Simulation summary

Hf on Dy's site in DyOF (R-3m) was studied in r2SCAN with HSE06 band edges, where its unpaired electrons outside 4f shells (charge +1) equals 0.00, its unpaired electrons outside 4f shells (charge 0) equals 1 and its unpaired electrons outside 4f shells (charge -1) equals 0.00.
Dy on Mg's site in MgGe2O5 (P-1) was studied in r2SCAN with HSE06 band edges (remark: further charges may be stable), where its unpaired electrons outside 4f shells (charge +1) equals 0.00 and its unpaired electrons outside 4f shells (charge 0) equals 1.
The point defect Pm_Pr in PmPr2Cs3S6 (C2/m) was studied in r2SCAN+rVV10 with HSE06 band edges, where its unpaired electrons outside 4f shells (charge +2) equals 0.00, its unpaired electrons outside 4f shells (charge +1) equals 1 and its unpaired electrons outside 4f shells (charge 0) equals 0.00.
Within r2SCAN+rVV10 with HSE06 band edges, the point defect Ho_Pr in PrCsS2 (R-3m) is found to have a unpaired electrons outside 4f shells (charge +2) of 0.00, a unpaired electrons outside 4f shells (charge +1) of 1 and a unpaired electrons outside 4f shells (charge 0) of 0.00.